orthorhombic LaYNiIr in Amm2 / r2SCAN / hull distance: 52 meV atom⁻¹ / E_coh: 5.53 eV per atom / density of states at the Fermi level: 0.59 per eV per atom / bare Sommerfeld coefficient: 5.56 mJ/(mol K²) / theoretical density: 9.01 g/cm^3 / formation energy with SOC: -0.564 eV per atom
orthorhombic Ca2Au3Zn in Pmm2 / r2SCAN / hull distance: 23 meV atom⁻¹ / E_coh: 3.36 eV per atom / density of states at the Fermi level: 0.46 per eV per atom / bare Sommerfeld coefficient: 6.42 mJ/(mol K²) / theoretical density: 9.13 g/cm^3 / formation energy with SOC: -0.708 eV per atom
orthorhombic SrBi2F11 in Ibam / r2SCAN / hull distance: 55 meV atom⁻¹ / E_coh: 3.68 eV per atom / density of states at the Fermi level: 0.23 per eV per atom / bare Sommerfeld coefficient: 7.7 mJ/(mol K²) / theoretical density: 4.99 g/cm^3 / formation energy with SOC: -2.450 eV per atom
cubic MgFeRhPd in F-43m / r2SCAN / hull distance: 96 meV atom⁻¹ / E_coh: 4.36 eV per atom / density of states at the Fermi level: 0.64 per eV per atom / bare Sommerfeld coefficient: 6.04 mJ/(mol K²) / theoretical density: 8.43 g/cm^3
cubic HfZrIrPd in F-43m / r2SCAN / hull distance: 71 meV atom⁻¹ / E_coh: 6.62 eV per atom / density of states at the Fermi level: 0.76 per eV per atom / bare Sommerfeld coefficient: 7.20 mJ/(mol K²) / theoretical density: 13.16 g/cm^3 / formation energy with SOC: -0.807 eV per atom
monoclinic Mg2AgZn6 in C2/m / r2SCAN / hull distance: 63 meV atom⁻¹ / E_coh: 1.74 eV per atom / density of states at the Fermi level: 0.22 per eV per atom / bare Sommerfeld coefficient: 4.68 mJ/(mol K²) / theoretical density: 6.24 g/cm^3
orthorhombic HoMnCu4P3 in Pnma / r2SCAN / hull distance: 0.0 meV atom⁻¹ / density of states at the Fermi level: 0.05 per eV per atom / bare Sommerfeld coefficient: 0.99 mJ/(mol K²) / theoretical density: 7.38 g/cm^3 / net moment of the non-4f electrons: 0.00 μB per formula unit
orthorhombic LaScGa in Cmcm / r2SCAN / hull distance: 64 meV atom⁻¹ / E_coh: 4.08 eV per atom / density of states at the Fermi level: 0.57 per eV per atom / bare Sommerfeld coefficient: 4.05 mJ/(mol K²) / theoretical density: 5.16 g/cm^3
Hf2AlC MAX phase in P63/mmc / r2SCAN / hull distance: 24 meV atom⁻¹ / E_coh: 6.75 eV per atom / density of states at the Fermi level: 0.27 per eV per atom / bare Sommerfeld coefficient: 2.52 mJ/(mol K²) / theoretical density: 9.94 g/cm^3 / formation energy with SOC: -0.772 eV per atom; vs experimental value: density = 9.94 g/cm³ (theoretical density from lattice parameters)
orthorhombic TiNbIrPt in Pmmm / r2SCAN / hull distance: 84 meV atom⁻¹ / E_coh: 6.74 eV per atom / density of states at the Fermi level: 0.90 per eV per atom / bare Sommerfeld coefficient: 8.52 mJ/(mol K²) / theoretical density: 14.11 g/cm^3 / formation energy with SOC: -0.753 eV per atom
Mg2Ag3In in C2/c / r2SCAN / hull distance: 62 meV atom⁻¹ / E_coh: 2.52 eV per atom / density of states at the Fermi level: 0.23 per eV per atom / bare Sommerfeld coefficient: 3.24 mJ/(mol K²) / theoretical density: 7.20 g/cm^3
orthorhombic Ti2NbPt3 in Imma / r2SCAN / hull distance: 21 meV atom⁻¹ / E_coh: 6.36 eV per atom / density of states at the Fermi level: 0.67 per eV per atom / bare Sommerfeld coefficient: 9.48 mJ/(mol K²) / theoretical density: 13.72 g/cm^3 / formation energy with SOC: -0.879 eV per atom
rhombohedral LaMg3Co8 in R3m / r2SCAN / hull distance: 106 meV atom⁻¹ / E_coh: 3.85 eV per atom / density of states at the Fermi level: 0.80 per eV per atom / bare Sommerfeld coefficient: 22.6 mJ/(mol K²) / theoretical density: 6.58 g/cm^3
La2Ga3Al2 in Cmcm / r2SCAN / hull distance: 91 meV atom⁻¹ / E_coh: 3.96 eV per atom / density of states at the Fermi level: 0.40 per eV per atom / bare Sommerfeld coefficient: 6.58 mJ/(mol K²) / theoretical density: 5.68 g/cm^3
tetragonal Sr4Ir in I41/amd / r2SCAN / hull distance: 15 meV atom⁻¹ / E_coh: 3.04 eV per atom / density of states at the Fermi level: 0.61 per eV per atom / bare Sommerfeld coefficient: 7.15 mJ/(mol K²) / theoretical density: 4.37 g/cm^3 / formation energy with SOC: -0.152 eV per atom
tetragonal ZrFe5Si3 in P4/mmm / r2SCAN / hull distance: 13 meV atom⁻¹ / E_coh: 5.18 eV per atom / density of states at the Fermi level: 0.42 per eV per atom / bare Sommerfeld coefficient: 8.82 mJ/(mol K²) / theoretical density: 6.45 g/cm^3